CsI (space group Fm-3m) by GGA-PBEsol → unit cell volume 447.3 Å³, number of formula units Z 4
BaMgCoF6 (space group C2/c, monoclinic) by r2SCAN+U → unit cell volume (36 atoms) 550.1 Å³
CdZnTe2 (space group P-4m2, tetragonal) by GGA-PBE → unit cell volume 132.0 Å³, number of formula units Z 1
Cs2SnGeBr6 (space group P4/mmm, tetragonal) by GGA-PBEsol → unit cell volume 714.6 Å³, number of formula units Z 2
Y2GeAs (space group Cmcm, orthorhombic) by r²SCAN → unit cell volume 382.2 Å³, number of formula units Z 4
SrCaScCuO6 (space group F-43m, cubic) by LDA+U → unit cell volume 448.2 Å³, number of formula units Z 4
InSi (space group Cmcm, orthorhombic) by r²SCAN → unit cell volume (8 atoms) 173.3 Å³, volume per atom 21.66 Å³
K6NaMg7H8F13 (space group P4mm, tetragonal) by r²SCAN → unit cell volume (35 atoms) 434.4 Å³
Ag4Zn2SiGeSe4Te4 (space group C2) by HSE → unit cell volume (32 atoms) 881.9 Å³, volume per atom 27.56 Å³
tungsten sulfide tetrabromide (space group I4, tetragonal) by optB86b-vdW → unit cell volume 364.9 Å³, number of formula units Z 2
Mg3La (space group P63/mmc, hexagonal) by rev-vdW-DF2 → unit cell volume 223.6 Å³, number of formula units Z 2
Al4TeSeS2Br4 (space group P1, triclinic) by rVV10 → unit cell volume (Z = 1) 343.1 Å³
ordered In0.5Ga0.5P0.5As0.5 (space group Pmm2, orthorhombic) by PET-OMat-S (machine-learned potential) → unit cell volume (4 atoms) 100.3 Å³
FePtPdNi (space group Pmmm) by MACE-MPA-0 (machine-learned potential) → unit cell volume (Z = 1) 54.81 Å³, volume per atom 13.70 Å³
ZrNiGe2 (space group P4/nmm) by MACE-MPA-0 (machine-learned potential) → unit cell volume 131.1 Å³, number of formula units Z 2
Tl2Ag2SnS4 (space group Ibam, orthorhombic) by r2SCAN+rVV10 → unit cell volume 885.2 Å³, number of atoms in the cell 36, volume per atom 24.59 Å³
NiPt4 (space group C2/m, monoclinic) by r²SCAN → unit cell volume (Z = 2) 145.9 Å³
magnesite (MgCO3) (space group R-3c) by PET-MAD-S 1.6 (machine-learned potential) → unit cell volume (hexagonal axes) 278.5 Å³, number of formula units Z 6
ordered Cd0.25Zn0.75S0.25Te0.75 (space group Amm2, orthorhombic) by r²SCAN → unit cell volume (16 atoms) 443.0 Å³
manganese hexafluorozirconate (space group R-3, rhombohedral) by r²SCAN → unit cell volume (hexagonal axes, 24 atoms) 374.8 Å³, volume per atom 15.62 Å³
Ca3LaFe4C4 (space group I4mm, tetragonal) by r²SCAN → unit cell volume (24 atoms) 391.4 Å³
Ba2ZrSnO6 (space group P4/mmm, tetragonal) by GGA-PBEsol → unit cell volume (Z = 1) 143.7 Å³
TiNb3C2N2 (space group P-6m2) by GGA-PBE → unit cell volume 85.80 Å³, number of formula units Z 1, volume per atom 10.73 Å³
CaSnO2 (space group P4mm, tetragonal) by DFT-LDA → unit cell volume (4 atoms) 65.82 Å³
Nb4Cr (space group I4/m, tetragonal) by HSEsol → unit cell volume (Z = 2) 162.4 Å³
BiMnO3 (space group C2/c) by vdW-DF2 → unit cell volume 535.2 Å³, number of formula units Z 8
ordered Ag2Ge0.75Si0.25SeS2 (space group Cm, monoclinic) by r2SCANh → unit cell volume (48 atoms) 1117 Å³
SbS2 (space group C2/m, monoclinic) by r2SCAN+D3(BJ) → unit cell volume (Z = 8) 570.3 Å³, volume per atom 23.76 Å³
Zr2NiP (space group Amm2, orthorhombic) by r²SCAN → unit cell volume 133.5 Å³, number of atoms in the cell 8
Sn3C2Si (space group Cm, monoclinic) by r²SCAN → unit cell volume 233.5 Å³, number of formula units Z 2
NiGa3 (space group P4/mmm, tetragonal) by r²SCAN → unit cell volume (Z = 1) 59.12 Å³
Sc2AlN (space group P63/mmc, hexagonal) by r2SCAN+rVV10 → unit cell volume (8 atoms) 128.2 Å³